r2SCAN gives xenotime-type scandium arsenate (ScAsO4) a vib. entropy (50 K) of 3.6 J/(mol K), a vib. entropy (100 K) of 21.0 J/(mol K), a vib. entropy (200 K) of 64.8 J/(mol K), a vib. entropy (298 K) of 103.2 J/(mol K), a vib. entropy (600 K) of 189.0 J/(mol K) and a vib. entropy (1000 K) of 260.4 J/(mol K).
r2SCAN gives orthorhombic K$_2$PbO$_3$ (potassium plumbate) (No. 62) a vib. entropy (50 K) of 21.6 J/(mol K), a vib. entropy (100 K) of 62.4 J/(mol K), a vib. entropy (200 K) of 130.8 J/(mol K), a vib. entropy (298 K) of 180.0 J/(mol K), a vib. entropy (600 K) of 277.2 J/(mol K) and a vib. entropy (1000 K) of 351.6 J/(mol K).
r2SCAN predicts that monoclinic ThTi$_2$O$_6$ (thorium titanate) (No. 15) has a vib. entropy (50 K) of 10.8 J/(mol K), a vib. entropy (100 K) of 40.5 J/(mol K), a vib. entropy (200 K) of 108.0 J/(mol K), a vib. entropy (298 K) of 169.2 J/(mol K), a vib. entropy (600 K) of 303.3 J/(mol K) and a vib. entropy (1000 K) of 412.2 J/(mol K).
r2SCAN predicts that orthorhombic CaGe (No. 63) has a vib. entropy (50 K) of 5.8 J/(mol K), a vib. entropy (100 K) of 22.6 J/(mol K), a vib. entropy (200 K) of 50.4 J/(mol K), a vib. entropy (298 K) of 68.8 J/(mol K), a vib. entropy (600 K) of 102.8 J/(mol K) and a vib. entropy (1000 K) of 128.2 J/(mol K).
r2SCAN gives C-type yttrium oxide (Y2O3) a vib. entropy (50 K) of 4.5 J/(mol K), a vib. entropy (100 K) of 20.5 J/(mol K), a vib. entropy (200 K) of 62.0 J/(mol K), a vib. entropy (298 K) of 98.5 J/(mol K), a vib. entropy (600 K) of 176.0 J/(mol K) and a vib. entropy (1000 K) of 237.5 J/(mol K). Measurements on Y2O3 (Ia-3) find a standard entropy of 99 J/(mol K) (cubic, 298 K).
r2SCAN+rVV10 predicts that rhombohedral ordered In$_{0.5}$Al$_{0.5}$Sb (No. 160) has a vib. entropy (50 K) of 13.0 J/(mol K), a vib. entropy (100 K) of 30.8 J/(mol K), a vib. entropy (200 K) of 57.8 J/(mol K), a vib. entropy (298 K) of 76.0 J/(mol K), a vib. entropy (600 K) of 109.8 J/(mol K) and a vib. entropy (1000 K) of 135.0 J/(mol K).
r2SCAN+rVV10 gives SbSiTe3 (R-3) a vib. entropy (50 K) of 42.0 J/(mol K), a vib. entropy (100 K) of 96.0 J/(mol K), a vib. entropy (200 K) of 167.0 J/(mol K), a vib. entropy (298 K) of 213.0 J/(mol K), a vib. entropy (600 K) of 297.5 J/(mol K) and a vib. entropy (1000 K) of 360.5 J/(mol K).
r2SCAN gives monoclinic SnLi$_2$S$_3$ (No. 15) a vib. entropy (50 K) of 12.0 J/(mol K), a vib. entropy (100 K) of 46.8 J/(mol K), a vib. entropy (200 K) of 117.6 J/(mol K), a vib. entropy (298 K) of 169.8 J/(mol K), a vib. entropy (600 K) of 269.4 J/(mol K) and a vib. entropy (1000 K) of 344.4 J/(mol K).
r2SCAN+rVV10 gives tetragonal Ga$_2$BaTe$_4$ (No. 125) a vib. entropy (50 K) of 60.2 J/(mol K), a vib. entropy (100 K) of 139.3 J/(mol K), a vib. entropy (200 K) of 245.0 J/(mol K), a vib. entropy (298 K) of 311.5 J/(mol K), a vib. entropy (600 K) of 431.9 J/(mol K) and a vib. entropy (1000 K) of 520.1 J/(mol K).
r2SCAN gives triclinic Ga(SO$_{4}$)F (P$\bar{1}$, no. 2) a vib. entropy (50 K) of 6.3 J/(mol K), a vib. entropy (100 K) of 26.6 J/(mol K), a vib. entropy (200 K) of 73.5 J/(mol K), a vib. entropy (298 K) of 114.1 J/(mol K), a vib. entropy (600 K) of 207.9 J/(mol K) and a vib. entropy (1000 K) of 288.4 J/(mol K).
r2SCAN gives orthorhombic SnCu$_2$Se$_2$S (No. 36) a vib. entropy (50 K) of 32.4 J/(mol K), a vib. entropy (100 K) of 86.4 J/(mol K), a vib. entropy (200 K) of 168.6 J/(mol K), a vib. entropy (298 K) of 223.8 J/(mol K), a vib. entropy (600 K) of 325.2 J/(mol K) and a vib. entropy (1000 K) of 400.8 J/(mol K).
r2SCAN gives Sc2CuAl3 (R-3m) a vib. entropy (50 K) of 7.2 J/(mol K), a vib. entropy (100 K) of 39.0 J/(mol K), a vib. entropy (200 K) of 107.4 J/(mol K), a vib. entropy (298 K) of 159.0 J/(mol K), a vib. entropy (600 K) of 258.0 J/(mol K) and a vib. entropy (1000 K) of 333.0 J/(mol K).
r2SCAN+rVV10 predicts that orthorhombic AlScBa$_2$S$_5$ (No. 36) has a vib. entropy (50 K) of 28.8 J/(mol K), a vib. entropy (100 K) of 88.2 J/(mol K), a vib. entropy (200 K) of 196.2 J/(mol K), a vib. entropy (298 K) of 273.6 J/(mol K), a vib. entropy (600 K) of 423.0 J/(mol K) and a vib. entropy (1000 K) of 535.5 J/(mol K).
r2SCAN+rVV10 predicts that trigonal In$_2$Mg$_2$Te$_5$ (No. 164) has a vib. entropy (50 K) of 78.3 J/(mol K), a vib. entropy (100 K) of 176.4 J/(mol K), a vib. entropy (200 K) of 309.6 J/(mol K), a vib. entropy (298 K) of 395.1 J/(mol K), a vib. entropy (600 K) of 549.0 J/(mol K) and a vib. entropy (1000 K) of 662.4 J/(mol K).
r2SCAN predicts that GeO2 (Ama2) has a vib. entropy (50 K) of 6.3 J/(mol K), a vib. entropy (100 K) of 17.4 J/(mol K), a vib. entropy (200 K) of 39.6 J/(mol K), a vib. entropy (298 K) of 58.5 J/(mol K), a vib. entropy (600 K) of 100.5 J/(mol K) and a vib. entropy (1000 K) of 135.9 J/(mol K). Experimentally, GeO2 (phase not stated) has a standard entropy of 55.3 J/(mol K) (298 K).
r2SCAN predicts that monoclinic RuSbO4 (P21/c, monoclinic) has a vib. entropy (50 K) of 3.0 J/(mol K), a vib. entropy (100 K) of 18.0 J/(mol K), a vib. entropy (200 K) of 58.8 J/(mol K), a vib. entropy (298 K) of 97.2 J/(mol K), a vib. entropy (600 K) of 184.2 J/(mol K) and a vib. entropy (1000 K) of 256.8 J/(mol K).
r2SCAN predicts that orthorhombic aluminum magnesium boride (MgAlB14) has a vib. entropy (50 K) of 3 J/(mol K), a vib. entropy (100 K) of 16 J/(mol K), a vib. entropy (200 K) of 66 J/(mol K), a vib. entropy (298 K) of 128 J/(mol K), a vib. entropy (600 K) of 317 J/(mol K) and a vib. entropy (1000 K) of 496 J/(mol K).
r2SCAN gives monoclinic CuP$_2$ (copper diphosphide) (No. 14) a vib. entropy (50 K) of 6.0 J/(mol K), a vib. entropy (100 K) of 21.6 J/(mol K), a vib. entropy (200 K) of 52.2 J/(mol K), a vib. entropy (298 K) of 75.9 J/(mol K), a vib. entropy (600 K) of 124.2 J/(mol K) and a vib. entropy (1000 K) of 161.4 J/(mol K). Measurements on it find a standard entropy of 81.6 J/(mol K) (298 K).
r2SCAN gives monoclinic LuNbO$_4$ (lutetium niobate) (No. 13) a vib. entropy (50 K) of 7.2 J/(mol K), a vib. entropy (100 K) of 28.8 J/(mol K), a vib. entropy (200 K) of 76.2 J/(mol K), a vib. entropy (298 K) of 117.0 J/(mol K), a vib. entropy (600 K) of 205.8 J/(mol K) and a vib. entropy (1000 K) of 278.4 J/(mol K).
r2SCAN+U gives Ni2ScTaO6 (R3) a vib. entropy (50 K) of 8 J/(mol K), a vib. entropy (100 K) of 37 J/(mol K), a vib. entropy (200 K) of 114 J/(mol K), a vib. entropy (298 K) of 182 J/(mol K), a vib. entropy (600 K) of 333 J/(mol K) and a vib. entropy (1000 K) of 454 J/(mol K).
r2SCAN+rVV10 predicts that rhombohedral Al$_2$SrAs$_2$ (No. 166) has a vib. entropy (50 K) of 14.0 J/(mol K), a vib. entropy (100 K) of 49.5 J/(mol K), a vib. entropy (200 K) of 111.0 J/(mol K), a vib. entropy (298 K) of 155.0 J/(mol K), a vib. entropy (600 K) of 238.0 J/(mol K) and a vib. entropy (1000 K) of 301.0 J/(mol K).
r2SCAN gives tetragonal ordered MgSe$_{0.5}$S$_{0.5}$ (No. 122) a vib. entropy (50 K) of 5.6 J/(mol K), a vib. entropy (100 K) of 17.6 J/(mol K), a vib. entropy (200 K) of 40.2 J/(mol K), a vib. entropy (298 K) of 57.0 J/(mol K), a vib. entropy (600 K) of 90.0 J/(mol K) and a vib. entropy (1000 K) of 115.0 J/(mol K).
r2SCAN+rVV10 predicts that MgInGaSe4 (I-4) has a vib. entropy (50 K) of 38.5 J/(mol K), a vib. entropy (100 K) of 98.7 J/(mol K), a vib. entropy (200 K) of 191.8 J/(mol K), a vib. entropy (298 K) of 255.5 J/(mol K), a vib. entropy (600 K) of 373.1 J/(mol K) and a vib. entropy (1000 K) of 462.0 J/(mol K).
r2SCAN+U gives rhombohedral Mn$_7$F$_{16}$ (No. 148) a vib. entropy (50 K) of 48 J/(mol K), a vib. entropy (100 K) of 163 J/(mol K), a vib. entropy (200 K) of 400 J/(mol K), a vib. entropy (298 K) of 586 J/(mol K), a vib. entropy (600 K) of 957 J/(mol K) and a vib. entropy (1000 K) of 1244 J/(mol K).